First-principles data

Compound	Symmetry	System	Theory	Remark	Result
CuBSe2	Pna21	-	DFT-r2SCAN	-	mean electron effective mass 0.59 m_e
CoCuAl	I4mm	-	DFT-r2SCAN	-	resistivity times mean free path, ρλ (in the basal plane) 12.22 10⁻¹⁶ Ω m²; resistivity times mean free path, ρλ (along c) 10.58 10⁻¹⁶ Ω m²
GeSi2	I41/amd	-1% uniaxial strain along [100]	DFT-PBEsol	-	lowest optical phonon at the zone centre (negative if imaginary) 92.16 cm⁻¹; mean lattice thermal conductivity at 300 K 55.61 W/(m K); lattice thermal conductivity across the c axis at 300 K 61.85 W/(m K); mean lattice thermal conductivity at 300 K with a single isotope of each element 63.63 W/(m K)
CuMg2InS4	I-42m	-	DFT-HSE06	-	calculated band gap 2.41 eV
Na4Ni3Sb2O10	C2/m	-	DFT-HSE06	-	calculated least direct gap 3.79 eV; calculated band gap with spin-orbit coupling 3.77 eV
nickel monogermanide	P6/mmm	-	optPBE-vdW	-	density of states within about 0.2 eV of the Fermi level 0.706 states/eV per atom; energy relative to the Pnma structure 104.1 meV/atom
Ti2MoAlN2	Imm2	at 16 GPa	r²SCAN+SOC	-	density of states within about 0.2 eV of the Fermi level 0.594 states/eV per atom
TaW2ReS8	Pmmn	-	r²SCAN+rVV10	-	shear modulus 41 GPa; Young's modulus 99 GPa
(100)-oriented Heusler Ni2ZrIn surface	-	top layer a half-occupied layer of Ni, then ZrIn	DFT-r2SCAN	-	tensile surface stress averaged over directions 1.3 N/m
Co2Ni2Pt	C2/m	-	DFT-r2SCAN	-	interband ε2 (0.5 eV) 98; interband ε2 (0.75 eV) 61; interband ε2 (1 eV) 40; interband ε2 (1.25 eV) 33; interband ε2 (1.5 eV) 29; interband ε2 (2 eV) 25
Zn3Ta2O8	C2/c	Pd_Ta defect, 1 in 4	DFT (LDA)	doubtful: it includes the strain energy of another functional's geometry	substitution energy 10.46 eV
Y2IrPt3Al4	P-4m2	Ir-193 Moessbauer spectrometry	DFT-r2SCAN	-	isomer shift against Ir metal (Ir) 0.19 mm/s
alpha-hexaboron monoxide	-	-	derived from r²SCAN and from diffusion Monte Carlo on cohesion (with LDA's fixed nodes)	-	cohesive energy per volume by diffusion Monte Carlo 0.867 eV/Å³
Au2Al	Pnma	-	DFT-r2SCAN	-	rms displacement along one axis at 298 K (Au) 0.105 Å; rms displacement along one axis at 298 K (Al) 0.109 Å
AgZn2MnS4	I-42m	-	DFT-HSE06	-	calculated gap of one spin 3.57 eV
CsK3As2O5	Cm	-	DFT-r2SCAN	-	mean electron effective mass 1.40 m_e
Sc2CoAuGa4	Amm2	-	DFT-r2SCAN	-	unscreened plasma energy of free electrons 3.66 eV; least unscreened plasma energy over polarisations 2.78 eV; lowest plasmon 14.54 eV; sunlight absorbed by an opaque piece 45 %; daylight through a 10 nm film 21 %; width of hyperbolic range 0.00 eV
Ba2RuHgN	P4/mmm	-	DFT-PBEsol	-	volume 24.7 Å³/atom
Y2Cu2Sn	Cmmm	-	DFT-r2SCAN	-	bulk modulus 79 GPa
Nd3S4	I-43d	-	DFT-r2SCAN	-	interband ε2 (3 eV) 0.92; interband ε2 (5 eV) 10
BaAu2F12	P-43m	-	DFT-HSE06	-	electronic permittivity 2.25; refractive index 1.50; birefringence 0.000; reflectance below the gap 0.040; electronic polarisability 19.0 Å³ per formula unit
HfMo2 (110) [Fd-3m]/Zn2V2O7 (021) [C2/m] interface	-	-	r²SCAN+rVV10	this method failed a lab check: work of separation	work of separation 3.13 J/m²
Tl on BeTe(001)	-	-	DFT-r2SCAN	-	interface energy 0.172 J/m²
Sr4CoNbO8	Cmmm	-	r²SCAN+U	-	mean on site force constant (Sr) 121 N/m; mean on site force constant (Co) 438 N/m; mean on site force constant (Nb) 527 N/m; mean on site force constant (O) 188 N/m